Simulation summary

BaIn2TeSe3 (C2)
functional: HSE06 hybrid DFT
volume of the unit cell (Z = 2): 471.1 Å³

BAsO3Se (R3)
functional: r2SCAN+rVV10
volume of the unit cell (hexagonal axes): 319.9 Å³
number of atoms in the cell: 18

Ga2In2PSbAsN (Pm)
functional: r2SCAN+SOC
volume of the unit cell: 181.6 Å³
number of formula units Z: 1

Si2N2ICl (Pc)
functional: r2SCAN+rVV10
volume of the unit cell: 236.5 Å³
number of formula units Z: 2

CrFeYSi2 (I-4m2)
functional: PET-OMat-S (machine-learned potential)
volume of the unit cell: 157.3 Å³
number of formula units Z: 2

CsHIF7 (P-1)
functional: HSE06 hybrid DFT
volume of the unit cell (20 atoms): 362.6 Å³

Al4GaSb3As2 (R3m)
functional: HSE06 hybrid DFT
volume of the unit cell (hexagonal axes): 802.5 Å³
number of formula units Z: 3

TlPd5As (P4/mmm)
functional: DFT (PBEsol)
volume of the unit cell (Z = 1): 112.9 Å³

AuRhYSi (Cmcm)
functional: DFT (PBEsol)
volume of the unit cell (16 atoms): 292.8 Å³
volume per atom: 18.30 Å³

P4S5 (P21)
functional: r2SCAN+D3(BJ)
volume of the unit cell (18 atoms): 427.4 Å³

cubic trilithium bismuthide (Fm-3m)
functional: CHGNet 0.3.0 (machine-learned potential)
volume of the unit cell: 315.4 Å³
number of atoms in the cell: 16
volume per atom: 19.71 Å³

AuYCs2Cl6 (Fm-3m)
functional: DFT (PBE)
volume of the unit cell: 1274 Å³
number of formula units Z: 4
volume per atom: 31.85 Å³